Calculated properties

When holes in LiTaO2 (P63/mmc) is calculated with HSE06 with spin–orbit coupling, the Seebeck coefficient at 600 K and a carrier concentration of 1e+18 cm⁻³ is 542 μV/K, the Seebeck coefficient at 600 K and a carrier concentration of 1e+19 cm⁻³ is 346 μV/K, the Seebeck coefficient at 600 K and a carrier concentration of 1e+20 cm⁻³ is 164 μV/K and the Seebeck coefficient at 600 K and a carrier concentration of 1e+21 cm⁻³ is 67 μV/K. We ran EAM (force field) on CuMg2 (Fm-3m) (lattice fixed to that of Mg2Ni) and found that its polycrystalline P-wave velocity is 3.964 km/s, its polycrystalline shear wave velocity is 1.048 km/s and its Debye temperature from elastic wave velocities is 126.8 K. We ran r2SCAN+U and HSE06 on Ca2AlCrO5 (Ima2) and found that its max. thickness-shear k² is 2.0 %, its maximum e31,f of a clamped film is 0.85 C/m2 and its maximum piezoelectric energy-harvesting figure of merit (FOM) is 4.9 GPa. When FePaH6 (R-3m) is calculated with HSE06, the highest Pa on-site moment magnitude within atom-centered spheres is 0.81 μB. We ran r2SCAN+rVV10 on Al2FeNiS5 (Cm) and found that its formation enthalpy is -0.91 eV atom⁻¹. We ran LDA on Ag2CuC3N3S3 (Cm) ((001) biaxial strain, ε = +3.6%) and found that its energy relative to the unstrained structure is 8.354 meV per atom and its mean in-plane stress σ∥ (positive = tensile) is 1.893 GPa. When Rh2MnW (I4/mmm) is calculated with r²SCAN, the mean atomic volume is 14.1 Å³ per atom. When Ir2RhLa4 (C2/m) is calculated with r²SCAN, the Fermi-level DOS including spin-orbit effects is 0.59 per eV per atom and the atomization energy per atom with SOC is 5.50 eV atom⁻¹. We ran r²SCAN on Sr5Si3 (I4/mcm) and found that its saturation magnetization is 0.009 T and its spin polarisation P(EF) is 29 %. When mobile holes (h⁺) in zirconium disulphide (P6_3mc) is calculated with HSE06 with spin–orbit coupling, the Seebeck coefficient at 600 K and a carrier concentration of 1e+18 cm⁻³ is 657 μV/K, the Seebeck coefficient at 600 K and a carrier concentration of 1e+19 cm⁻³ is 459 μV/K, the Seebeck coefficient at 600 K and a carrier concentration of 1e+20 cm⁻³ is 262 μV/K and the Seebeck coefficient at 600 K and a carrier concentration of 1e+21 cm⁻³ is 100 μV/K. We ran PET-OMat-S (machine-learned potential) on PbMgAsP (I2_12_12_1) and found that its softest optical mode frequency at q = 0 (negative if unstable) is 47.67 cm⁻¹. When Am2ThO6 (P-3m1) is calculated with r²SCAN, the Th 6d PDOS at EF (states/eV/Th atom) is 0.023, the Th 5f PDOS at EF (states/eV/Th atom) is 0.031, the Am 6d PDOS at EF (states/eV/Am atom) is 0.039, the Am 5f PDOS at EF (states/eV/Am atom) is 1.70 and the O 2p PDOS at EF (states/eV/O atom) is 0.24. When Sc3Pt4In (Pmma) is calculated with r²SCAN, the λ_dip (reflectance) is 440 nm and the R at the reflectance dip is 27 %. When PtCoMnTi (Pmmm) is calculated with r²SCAN, the formation enthalpy is -0.58 eV atom⁻¹. When non-crystalline (SiO2)0.795(B2O3)0.151(Li2O)0.054 is calculated with r2SCAN+rVV10 (remark: a learned potential made the glass; the cells have voids), the high-frequency dielectric constant ε∞ is 2.18 and the εs is 4.21. When Co3VSc2 (R-3m) is calculated with r²SCAN, the real part of the dielectric constant at a wavelength of 633 nm is 3.2 and the imaginary part of the dielectric function at 633 nm is 26.